Simulation summary

amorphous 87SiO2·13Y2O3
functional: r2SCAN+rVV10
remark: a learned potential made the glass
harmonic cV at 500 K: 0.803 kJ/(kg K)
harmonic cV at 600 K: 0.851 kJ/(kg K)

Ba6P2NSe (P21/c)
functional: r2SCAN+rVV10
volume per atom: 34.1 Å³/atom

Ti4C3 (R-3m)
functional: r2SCAN
K0: 185 GPa

TaNi3Se4 (P-43m)
functional: r2SCAN
EFG asymmetry parameter η at the Ni site: 0.00
magnitude of the Ni quadrupole coupling constant: 9.28 MHz
EFG tensor eigenvalue Vzz for Ta: 0.00 ×10²¹ V/m²
EFG tensor eigenvalue Vzz for Se: -11.8 ×10²¹ V/m²

Y3Au2Al (P4/mmm), (001) surface, ending in Au over Y
functional: r2SCAN
workfunction: 4.34 eV

Ti3Co2Cu (10-10) surface (P-3m1), d_slab = 10.9 Å
functional: r2SCAN
remark: doubtful
average nearest-neighbour interatomic distance: 2.486 Å
z_max − z_min of the slab's atomic positions: 9.623 Å
shortest nearest-neighbor distance: 2.349 Å

Mg3ZnO4 (100) surface (Pmn21)
functional: r2SCAN
surface energy σ: 1.46 J m⁻²

CaLaIn2 (I4/mmm)
functional: r2SCAN
plasma frequency: 2.53 eV
root mean square (RMS) electron velocity on the Fermi surface: 4.43 ×10⁵ m/s
ρ0λ product: 38.1 ×10⁻¹⁶ Ω m²
lowest free-carrier plasma energy: 2.38 eV
plasma frequency along the direction where it is highest: 2.79 eV
electrical resistivity times electron mean free path (ρ·λ) for transport along the best axis: 32.7 ×10⁻¹⁶ Ω m²

C7H7IO2 (P21)
functional: r2SCAN+rVV10
ΔE_hull: 245 meV per atom
atomization energy per atom: 4.75 eV per atom
ρ: 2.28 g cm⁻³
spin-orbit-corrected formation energy per atom: -0.196 eV per atom

In6TeO12 (R-3), Te antisite on the In site
functional: r2SCAN with HSE06 band edges
remark: further charges may be stable
ZPL position for hole capture by a center of charge +1: 1.77 eV
dFC (hole capture, initial charge state +1): 0.81 eV
average vibrational quantum for hole capture by a center of charge +1: 60 meV
S (Huang–Rhys, lower bound) for h⁺ capture at q = +1: 13.4
classical activation energy for non-radiative capture of a hole by the defect with charge +1: 0.29 eV
emission peak energy for radiative hole capture in charge state +1: 0.96 eV

PbCdUO6 (Pmma)
functional: HSE06
computed electronic band gap: 1.20 eV

BaSr2O3 (010) surface (Immm), top layer BaSr2O3, then BaSr2O3, from the bulk band edges
functional: HSE06
conduction band minimum below the vacuum level: 0.21 eV